{"compound": "tetragonal CaWO4", "method": "r²SCAN", "magnetic moment [μB/formula unit]": 0.00}
{"compound": "Li2CaSi3", "space_group": "P2/c", "method": "r²SCAN", "total spin moment [μB/formula unit]": 0.00}
{"compound": "trigonal Mg2In2Te5", "space_group": "P-3m1", "method": "r²SCAN", "total magnetic moment [μB per formula unit]": 0.00}
{"compound": "orthorhombic MgAlBO4", "space_group": "Pnma", "method": "r²SCAN+rVV10", "total spin moment per formula unit [μB]": 0.00}